Simulation summary

At the HSE06 level, the (14-50) face of Bi3ScS6 (R-3) (top layer 3 S, then Bi2S, from the bulk band edges) shows a surface EA of 3.58 eV.
At the r2SCAN level, Ca2Cu3Al5 (Ibam) shows a Fermi-level DOS projected onto Ca 3d orbitals (per eV per Ca atom) of 0.38, a Fermi-level DOS projected onto Cu 3d orbitals (per eV per Cu atom) of 0.086 and a Fermi-level DOS projected onto Al 3p orbitals (per eV per Al atom) of 0.41.
According to r2SCAN+rVV10, amorphous Si–B–N–H (15 at.% Si, 17 at.% B, 38 at.% N and 30 at.% H, mass density 2.367 g cm⁻³) (remark: a learned potential made the glass; this method failed its lab check; its conductivities tend to be low) has an Allen–Feldman thermal conductivity κ_AF at T = 100 K of 0.387 W/mK, an Allen–Feldman thermal conductivity κ_AF at T = 150 K of 0.603 W/mK, an Allen–Feldman thermal conductivity κ_AF at T = 200 K of 0.774 W/mK, an Allen–Feldman thermal conductivity κ_AF at T = 250 K of 0.908 W/mK, an Allen–Feldman thermal conductivity κ_AF at T = 400 K of 1.17 W/mK and an Allen–Feldman thermal conductivity κ_AF at T = 500 K of 1.26 W/mK.
At the r2SCAN level, MgZrPd2Bi2 (I-42d) (at 300 K) shows a phonon frequency at which cumulative κ_lat reaches 50% of the total of 37 cm^-1 and a phonon frequency at which cumulative κ_lat reaches 90% of the total of 72 cm^-1.
According to PBEsol, CrP2 (P-6m2) has a lowest zone-centre optic mode frequency (negative when imaginary) of 301.8 cm^-1.
At the r2SCAN level, Cu8Zn2Si (C2/m) shows a ΔH_f of -0.07 eV/atom.
At the r2SCAN with HSE06 band edges level, Ti2Pd3/4H-SiC(000-1) (remark: this method failed its lab check) shows an n-type SBH of 1.42 eV and a p-type SBH of 1.72 eV.
At the r2SCAN level, stannite Cu2CdSnS4 (I-42m) shows a cell volume per atom of 21.2 A^3/atom.
According to r2SCAN, the (112) face of TaNb (P42/mmc) has a workfunction of 3.90 eV.
According to r2SCAN+U+rVV10, RbSrMnBr5 (C2/c) has a shortest Mn–Br distance of 2.51 Å, a shortest Sr–Br distance of 2.91 Å and a shortest Rb–Br distance of 3.31 Å.
According to r2SCAN+rVV10, Na3UGe2Te6 (C2/m) has a hole effective mass along [100] of 0.59 m₀, a hole effective mass along the b axis of 0.78 m₀ and a hole effective mass perpendicular to the ab plane of 2.6 m₀.
According to r2SCAN+U, VAs2O7 (P21) has an energy above hull (E_hull) of 7 meV per atom and a density ρ of 3.78 g cm⁻³.
According to r2SCAN, Zr3GeO8 (I-42m) has an average linear thermal expansion coefficient at 1300 K of 8.2 ppm/°C.
At the r2SCAN level, Au2GaBi (Pmmn) shows a width of the hyperbolic region of 0.00 eV and an absorptive part ε_2 of the interband dielectric function averaged from 800 to 2500 nm of 62.
According to r2SCAN+rVV10, I41md NbAs(001) on I4/mmm Ca2ZnN2(001) has a smallest cross-interface atomic separation of 2.01 Å.
At the r2SCAN level, the (001) face of SrMg2Ag (Cmcm) (12.6 Å thick) shows a workfunction of 3.30 eV.